* Fm-3m Al(111) on P-3m1 SrMg2Bi2(0001): r²SCAN+rVV10 (remark: this method failed a lab check: work of separation) ideal work of separation (W_sep) 0.863 J m⁻²